{"compound": "hexagonal Ga₂Ni₄ScLa", "space_group": "P6̄m2", "method": "r2SCAN meta-GGA", "wavelength (dip in reflectance) [nm]": 650, "reflectance (dip in reflectance) [%]": 49}
{"compound": "orthorhombic AuBa", "space_group": "Pnma", "method": "r2SCAN meta-GGA", "wavelength (dip in reflectance) [nm]": 450, "reflectance (dip in reflectance) [%]": 25}